Computed values

TiNiSi [F-43m] was studied in WC, where its cell volume equals 168.8 Å³, its number of formula units Z equals 4 and its volume per atom equals 14.07 Å³.
Li2AgAsSeS3 [Cm] was studied in HSE, where its cell volume equals 347.6 Å³, its number of atoms in the cell equals 16 and its volume per atom equals 21.73 Å³.
In2TiF6 [C2/m] was studied in GGA-PBEsol (remark: doubtful), where its cell volume (18 atoms) equals 312.8 Å³.
Within r²SCAN, CdAl4SbAsP2Se [Pm] is found to have a cell volume of 480.2 Å³ and a number of atoms in the cell of 20.
YInSe2S [Cc] was studied in SevenNet-0 (machine-learned potential), where its cell volume (20 atoms) equals 542.0 Å³.
Within r²SCAN, LaNiGe2 [Cmcm] is found to have a cell volume (Z = 4) of 309.3 Å³.
Within r²SCAN+rVV10, C8H7BrO2 [P2_1] is found to have a cell volume (Z = 2) of 368.3 Å³.
Within r²SCANh, α-NaFeO2-type SrHfN2 is found to have a cell volume (hexagonal axes) of 170.6 Å³ and a number of atoms in the cell of 12.
Within MS2, rock salt lead selenide is found to have a cell volume (Z = 4) of 229.5 Å³.
Zn5S3Te2 [C2] was studied in Stillinger-Weber (force field), where its cell volume equals 467.0 Å³ and its number of formula units Z equals 2.
Within PET-OMat-S (machine-learned potential), Cr4Mo3 [C2/m] is found to have a cell volume of 188.8 Å³ and a number of formula units Z of 2.
Within LDA, bcc niobium is found to have a cell volume of 34.37 Å³ and a number of atoms in the cell of 2.
Within AM05, Hf2Mn [I4/mmm] is found to have a cell volume of 102.7 Å³ and a number of atoms in the cell of 6.
LiCo2S4 [Fd-3m] was studied in LDA, where its cell volume equals 825.9 Å³ and its number of atoms in the cell equals 56.
elpasolite K2NaAlH6 was studied in r²SCAN, where its cell volume equals 520.4 Å³ and its number of atoms in the cell equals 40.
wurtzite indium nitride was studied in GGA-PBE, where its cell volume (Z = 2) equals 63.94 Å³.
Mo3Cu [Pm-3n] was studied in EAM (force field), where its cell volume (8 atoms) equals 123.9 Å³.
Cd2SSe [P4/mmm] was studied in GGA-PBE, where its cell volume equals 88.79 Å³ and its number of formula units Z equals 1.
Ba2MgSb2 [Pmmn] was studied in r²SCAN, where its cell volume equals 385.7 Å³, its number of formula units Z equals 2 and its volume per atom equals 38.57 Å³.
Within r²SCAN, SrHfV2O8 [P-3m1] is found to have a cell volume (12 atoms) of 186.7 Å³.
Within GGA-PBEsol, MgCu2Te2 [R-3m] is found to have a cell volume (hexagonal axes) of 322.1 Å³ and a number of formula units Z of 3.
TaNb3S8 [C2/m] was studied in r²SCAN+D3(BJ), where its cell volume equals 463.5 Å³ and its number of atoms in the cell equals 24.
PbBiO(PO4) [C2/m] was studied in r²SCAN, where its cell volume equals 459.5 Å³ and its number of atoms in the cell equals 32.
Within HSEsol, SrGeO3 [P-1] is found to have a cell volume (Z = 6) of 476.1 Å³.